Calculated properties

1. Tl9AmPo6 (I4/m): r2SCAN+rVV10 magnetisation μ0M 0.13 T, spin polarisation at the Fermi level 74 %
2. CuRbAsCl6 (C2): r2SCAN+rVV10 magnetisation μ0M 0.046 T